DFT results

Task: estimate the r²SCAN result for Al$_4$Ga$_3$InP$_8$ (#160) (remark: doubtful).
Answer: lattice thermal conductivity along the c axis at 300 K 18.92 W/(m K)